First-principles data

C6H6F8O6 in C2/c, pressurized to 1 GPa by r2SCAN+D3(BJ) => computed direct band gap 5.338 eV
ordered CdGe0.5Si0.5P2 in I-4 by DFT (r2SCAN) (remark: signs depend on the cell's orientation) => ionic part of the EO coefficient r41 0.03 pm/V, ionic part of the EO coefficient r63 0.02 pm/V, ionic part of the EO coefficient r51 -0.07 pm/V, ionic part of the EO coefficient r13 -0.12 pm/V
Ta2NiAs in P21/m by DFT (r2SCAN) => D(EF) with spin-orbit interaction 0.49 per eV per atom
Mg2Pd2Ga (001) surface in Immm by DFT (r2SCAN) => surface energy σ 0.89 J/m2
BiSbOSe2 in P4/nmm by r2SCAN+rVV10 => computed band gap 0.05 eV
Hg3BeTe4 in I-42m, holes by r2SCAN + spin-orbit coupling (remark: The undoped crystal's own electrons and holes change the coefficient by 10 μV/K or more up to 10¹⁹ per cm³ at 600 K and up to 10¹⁹ at 900 K, and the second set's often at heavier doping and lower temperature too. Those values, of which some even have their sign reversed, hang on the gap, and on giving electrons and holes the same relaxation time. r2SCAN usually makes a gap too narrow. HSE06 gives these bands a gap of 0.60 eV) => Seebeck coefficient (1e+18 cm⁻³ doping, 300 K) 386 μV K⁻¹, Seebeck coefficient (1e+19 cm⁻³ doping, 300 K) 223 μV K⁻¹, Seebeck coefficient (1e+20 cm⁻³ doping, 300 K) 95 μV K⁻¹, Seebeck coefficient (1e+21 cm⁻³ doping, 300 K) 27 μV K⁻¹
CeMo2O8 in P-3m1 by r2SCAN+rVV10 => ΔHf -2.50 eV atom⁻¹
Sc2InAlN4 in Pm, -2% uniaxial strain along [010] by hybrid DFT (HSE06) => computed band gap 3.07 eV